An indium-on-gallium antisite defect in ordered In₀.₅Ga₁.₅O₃ (Cm) (Wyckoff 2a (0.79, 0, 0.25), at the chemical potential limit that most favors the defect) was studied in r2SCAN with HSE06 band edges (remark: The perfect crystal gains by a distortion that a defect or a carrier set off in another calculation, so it is probably unstable at 0 K, and these numbers are for the undistorted form), where its midgap formation energy equals 0.01 eV. Within r2SCAN meta-GGA, Pd5HgSe (P4/mmm) is found to have a R(450 nm) of 56 %, a R(550 nm) of 60 %, a R(633 nm) of 62 % and a R(650 nm) of 62 %. Within r2SCAN meta-GGA, the (112̄0) face of Ba₃NiNb₂O₉ (barium nickel niobate) (P3̄m1) is found to have a surface energy per unit area of 1.15 J/m². Within r2SCAN meta-GGA, LaTc₄Ge₂ (Cmmm) is found to have an unscreened Drude plasma energy of 2.97 eV, a minimum unscreened plasma energy over polarizations of 1.37 eV, a lowest plasmon energy of 15.05 eV, a solar absorptance αs (opaque) of 46 %, a light transmittance τv of a 10 nm layer of 15 % and a spectral width of the indefinite-permittivity range of 0.00 eV. Within r2SCAN+rVV10, La₂PdPtSb₂ (P3m1) is found to have an interband part of Im ε(ω) at a photon energy of 3 eV of 12 and an interband part of Im ε(ω) at a photon energy of 5 eV of 8.4. Within r2SCAN meta-GGA, Li₄Ca₇LaNi₄N₈ (P4̄) is found to have a D_calc of 3.58 g/cm^3, a decomposition energy (negative if stable) of 32 meV atom⁻¹, a cohesive energy Ec of 4.19 eV/atom and a N(EF) of 0.38 per eV per atom. Within r2SCAN meta-GGA, Mg6Ir2Au (P-3m1) is found to have a ΔHf of -0.36 eV/atom. the zinc selenide (110)–hafnium nitride interface was studied in r2SCAN with HSE06 band edges (remark: this method failed a lab check: a barrier's change between two contacts on one III–V crystal; this method failed a lab check: a barrier's change between two nitrides or other such compounds on Si or Ge), where its Schottky barrier Φn equals 0.827 eV and its Schottky barrier Φp equals 1.46 eV. Ag₃PS₄ (silver orthothiophosphate) (Pmn2₁) was studied in r2SCAN meta-GGA (remark: signs depend on the cell's orientation), where its bare electronic contribution to r33 equals 1.57 pm/V, its bare electronic contribution to r13 equals -0.57 pm/V, its bare electronic contribution to r51 equals -0.54 pm/V, its bare electronic contribution to r23 equals -0.91 pm/V and its bare electronic contribution to r42 equals -0.87 pm/V. Ag₂CrF₆ (P1̄) was studied in r2SCAN+U, where its Ag 4d orbital occupancy per atom equals 9.8, its DOS-weighted average of E − EF over occupied Ag 4d states equals -1.14 eV, its Cr 3d orbital occupancy per atom equals 3.7, its DOS-weighted average of E − EF over occupied Cr 3d states equals -3.53 eV, its F 2p orbital occupancy per atom equals 5.6 and its DOS-weighted average of E − EF over occupied F 2p states equals -4.05 eV. Within HSE06 hybrid DFT, YMn2SnSi (Cmcm) is found to have a ΔHf of -0.42 eV/atom. La₅SbSe₄ (Immm) was studied in r2SCAN+rVV10, where its elastic stiffness constant C44 equals 20.0 GPa, its elastic stiffness constant C55 equals 78.8 GPa and its elastic stiffness constant C66 equals 19.8 GPa. Within r2SCAN+U, Nb₄VO₁₂ (P1) is found to have an electron band mass of 4.90 m0. Sr2CoRhO5 (Cmc21) was studied in r2SCAN+U shifted to the HSE06 gap, where its theoretical absorption onset energy minus bandgap equals 0.01 eV, its optical absorption edge at 10 μm⁻¹ (direct transitions only) equals 2.25 eV, its absorption coefficient at 589 nm from direct transitions equals 0.00 per μm and its ideal PCE at 0.5 μm absorber thickness (direct transitions only) equals 18.7 %. ordered W₀.₅Mo₀.₅Se₂ (P6̄m2) was studied in r2SCAN meta-GGA, where its powder SHG coefficient equals 8.23 pm/V, its maximum SHG coefficient d for parallel pump and harmonic polarizations equals 11.9 pm/V and its Miller coefficient equals 0.006 pm/V. Y₈P₃Te₃S (R3̄m) was studied in r2SCAN+rVV10, where its interband part of Im ε(ω) at a photon energy of 0.5 eV equals 45, its interband part of Im ε(ω) at a photon energy of 0.75 eV equals 22, its interband part of Im ε(ω) at a photon energy of 1 eV equals 11, its interband part of Im ε(ω) at a photon energy of 1.25 eV equals 9.5, its interband part of Im ε(ω) at a photon energy of 1.5 eV equals 6.5 and its interband part of Im ε(ω) at a photon energy of 2 eV equals 6.6.